Crystal; Symmetry; Method; Cell volume per atom [Å^3/atom]
BaGa2GeTe5; P-1; DFT-r2SCAN; 34.6